| Formula | Theory | Remark | Result |
|---|---|---|---|
| cubic ZnAl2S4(110)/cubic HfO2(110) junction | r2SCAN+rVV10 | - | work of separation W_sep 1.28 J m-2; closest atomic contact across the interface 1.72 angstrom; interface dipole 2.17 eV |
| F-43m GaAs(100) on Pa-3 RuS2(100) | r2SCAN+rVV10 | - | work of separation W_sep 1.40 J m-2; closest atomic contact across the interface 2.38 angstrom; interface dipole -0.273 eV |
| Cd(0001) on a corundum-structured Al2O3(0001) substrate | r2SCAN+rVV10 | this method failed a lab check: a work of adhesion's change between two substrates | work of separation W_sep 0.810 J m-2; effective work of adhesion min(W_sep, 2γ_metal) 0.813 J m-2 |
| Al(001) on Al-ended AlB2(0001) (aluminium diboride structure) | r2SCAN+rVV10 | - | work of separation W_sep 2.04 J m-2; effective work of adhesion min(W_sep, 2γ_metal) 2.04 J m-2; contact angle θ 45 deg; separation between the metal and substrate slabs 2.06 angstrom |
| cubic Li(110)/hexagonal Pt2Si3(0001) junction, lattice match 2 | r2SCAN+rVV10 | - | work of separation W_sep 2.32 J m-2; closest atomic contact across the interface 2.47 angstrom; CPD -1.01 eV |
| cubic RuAl(110)/tetragonal La2O2Te(103) junction | r2SCAN+rVV10 | this method failed a lab check: work of separation | work of separation W_sep 1.50 J m-2 |
| trigonal BaSb2O6(10-11)/rhombohedral KNdS2(0001) junction | r2SCAN+rVV10 | - | work of separation W_sep 0.232 J m-2; closest atomic contact across the interface 2.76 angstrom; interface dipole 1.57 eV |
| Co(0001) on a rutile-structured GeO2(100) substrate | r2SCAN+rVV10 | the interface didn't stay intact; this method failed a lab check: a work of adhesion's change between two substrates | work of separation W_sep 1.10 J m-2; effective work of adhesion min(W_sep, 2γ_metal) 1.10 J m-2; contact angle θ 125 deg |
| orthorhombic Hf3AlN(021)/cubic TiN(100) junction | r2SCAN+rVV10 | - | work of separation W_sep 2.81 J m-2; closest atomic contact across the interface 2.05 angstrom; CPD 1.45 eV |
| cubic HoMg(111)/trigonal HfS2(0001) junction | r2SCAN+rVV10 | this method failed a lab check: work of separation | work of separation W_sep 1.74 J m-2 |
| TiN(001) on NaTaO3(001) (orthorhombic perovskite structure) | r2SCAN+rVV10 | this method failed a lab check: a work of adhesion's change between two substrates | work of separation W_sep 1.37 J m-2; effective work of adhesion min(W_sep, 2γ_metal) 1.37 J m-2; contact angle θ 103 deg |
| Pnma Ni2Si(101) on I4/mmm Ba4As2O(110) | r2SCAN+rVV10 | this method failed a lab check: work of separation | work of separation W_sep 1.28 J m-2 |
| cubic Fe(100)/cubic SrTe(100) junction | r2SCAN+rVV10 | this method failed a lab check: work of separation | work of separation W_sep 0.92 J m-2 |
| I4/mmm Tb2O2Te(103) on P4/nmm LaOCl(001) | r2SCAN+rVV10 | - | work of separation W_sep 0.759 J m-2; closest atomic contact across the interface 2.73 angstrom; interface dipole -0.355 eV |
| cubic MgO(100)/orthorhombic Ca2Ge(100) junction | r2SCAN+rVV10 | - | work of separation W_sep 0.507 J m-2; closest atomic contact across the interface 2.37 angstrom; interface dipole -0.545 eV |
| Ni(111) on a PbF2(110) substrate | r2SCAN+rVV10 | this method failed a lab check: a work of adhesion's change between two substrates | work of separation W_sep 0.71 J m-2; effective work of adhesion min(W_sep, 2γ_metal) 0.71 J m-2; contact angle θ 135 deg |
| Fm-3m Al(110) on P-3m1 CaI2(0001) | r2SCAN+rVV10 | this method failed a lab check: work of separation | work of separation W_sep 0.229 J m-2 |
| Sb(0001) on a Pd2Si(11−21) substrate | r2SCAN+rVV10 | - | work of separation W_sep 1.09 J m-2; contact angle θ 0 deg; separation between the metal and substrate slabs 2.27 angstrom |
| hexagonal WN(10-12)/hexagonal MnAs(10-10) junction | r2SCAN+rVV10 | - | work of separation W_sep 3.12 J m-2; closest atomic contact across the interface 2.50 angstrom; CPD -0.48 eV |
| Pb(001) on Ti-ended PbTiO3(100) (tetragonal perovskite structure) | r2SCAN+rVV10 | this method failed a lab check: a work of adhesion's change between two substrates | work of separation W_sep 0.49 J m-2; effective work of adhesion min(W_sep, 2γ_metal) 0.49 J m-2; contact angle θ 88 deg |
| cubic Pt(111)/monoclinic As2Te3(100) junction | r2SCAN+rVV10 | this method failed a lab check: work of separation | work of separation W_sep 2.03 J m-2 |
| tetragonal CuGaTe2(110)/tetragonal SnF4(001) junction | r2SCAN+rVV10 | - | work of separation W_sep 0.306 J m-2; closest atomic contact across the interface 2.07 angstrom; interface dipole -2.33 eV |
| P-3m1 Sc2C(10-10) on I-43d Bi4Ge3O12(110) | r2SCAN+rVV10 | this method failed a lab check: work of separation | work of separation W_sep 4.25 J m-2 |
| cubic LaSb(100)/hexagonal Zr2InN(0001) junction | r2SCAN+rVV10 | - | work of separation W_sep 2.13 J m-2; closest atomic contact across the interface 2.86 angstrom; CPD -0.60 eV |